First-principles data

Compound	Space group	Method	Result
orthorhombic H2 Mn1 N6 V11	Imm2, No. 44	r2SCAN+DMFT at 600 K, paramagnetic	DMFT mass enhancement 1.34; DMFT local moment μ_loc (instantaneous) 2.02 μB; DMFT local moment m_loc on long timescales 0.49 μB; DMFT gap in the paramagnetic phase 0.0 eV
MnTaN	P4/nmm	PBEsol+DMFT at 600 K, paramagnetic	DMFT mass enhancement 3.96; Sommerfeld coefficient γ per formula unit from DMFT 64.4 mJ/(mol K²); DMFT local moment μ_loc (instantaneous) 2.57 μB; DMFT local moment m_loc on long timescales 1.79 μB; DMFT gap in the paramagnetic phase 0.0 eV
monoclinic N6 Ta1 Ti5	C2/m, No. 12	r2SCAN+DMFT at 600 K, paramagnetic	DMFT mass enhancement 1.18; Sommerfeld coefficient γ per formula unit from DMFT 14.2 mJ/(mol K²); DMFT local moment μ_loc (instantaneous) 1.432 μB; DMFT local moment m_loc on long timescales 0.11 μB; DMFT gap in the paramagnetic phase 0.0 eV